Crystal	Space group	System	Theory	Lattice strain perpendicular to the (110) planes [%]
tetragonal SrC₂	#139	(110)-plane biaxial strain: +1.2%	HSE06	-0.450